Calculated properties

Boltzmann equation in r2SCAN+U, with O's mass set to 40 gives 3R-CuRhO2 (temperature: 300, mass of: O, mass: 40.0) an average lattice thermal conductivity at room temperature (BTE, r2SCAN+U) with the atomic mass of one element changed of 50.05 W/m-K, a lattice thermal conductivity along the most conductive direction at room temperature from the Boltzmann transport equation (r2SCAN+U, atomic mass of one element changed) of 52.17 W/m-K, a minimum over directions of the lattice thermal conductivity κ_l at room temperature from r2SCAN+U Boltzmann transport with mass substitution on one element of 45.81 W/m-K, a ratio of highest to lowest directional lattice thermal conductivity at room temperature from the Boltzmann transport equation with r2SCAN+U and a modified atomic mass for one element of 1.14, a r2SCAN+U BTE mean phonon thermal conductivity κ_ph at room temperature with no isotope disorder and the mass of one element substituted of 50.76 W/m-K and a r2SCAN+U BTE mode-averaged phonon linewidth normalized by frequency at room temperature with mass substitution on one element of 0.77 %.